TaNbMnRu (space group P4mm); DFT (r2SCAN); unit cell volume (4 atoms) 59.76 Å³